Simulation summary

Mn13Ge2I24 in P-3
functional: r²SCANh
volume: 35 Å³/atom

Al3BAs2P2 in Fmm2
functional: PET-OMat-S (machine-learned potential)
volume: 20 Å³/atom

CoRhMo2 in P4/mmm
functional: vdW-DF-cx
volume: 14 Å³/atom

Fe5Ge in P-3m1
functional: r²SCAN
volume: 12 Å³/atom

C17H14ClN3O4S in P-1
functional: r²SCAN+rVV10
volume: 10 Å³/atom

AlYBaO4 in I4mm
functional: SCAN+rVV10
volume: 13 Å³/atom

C7H6N2O3 in P21/c
functional: r²SCAN+rVV10
volume: 10 Å³/atom

Al2Rh3Hf in P4/mmm
functional: r²SCAN
volume: 15 Å³/atom

Hf3B in P42/n
functional: r²SCAN
volume: 17 Å³/atom

AgV8 in I4/mmm
functional: PBEsol
volume: 13 Å³/atom

Cu3Ag7 in C2/m, at 8 GPa
functional: MACE-MPA-0 (machine-learned potential)
volume: 15 Å³/atom

RhPa2C2 in I4/mmm
functional: r²SCAN
volume: 16 Å³/atom

AgMgSc4 in P4/mmm
functional: r²SCAN
volume: 23 Å³/atom

Be3YO3F3 in R3
functional: r²SCAN
volume: 10 Å³/atom

Fe5Ge2 in C2/m
functional: r²SCAN
volume: 12 Å³/atom

AcNaSbH in P-6m2
functional: MACE-MPA-0 (machine-learned potential)
volume: 23 Å³/atom

In4Pd3Ir in P4/mmm
functional: r²SCAN
volume: 17 Å³/atom

GaIn2Co3Sc6 in Cmmm
functional: PBEsol
volume: 18 Å³/atom

Al5InAs4P2 in P3m1
functional: PBEsol
volume: 23 Å³/atom

CoSbTe in P21/c
functional: r²SCAN
volume: 21 Å³/atom

PuCe6O12 in R-3
functional: r²SCAN+U
volume: 16 Å³/atom

Cu2EuBaTe2F2 in P4mm
functional: r²SCAN
volume: 22 Å³/atom

Hf2CN in P63/mmc
functional: r²SCAN
volume: 12 Å³/atom

B2Al4P3Sb3 in P-4m2
functional: PBEsol
volume: 21 Å³/atom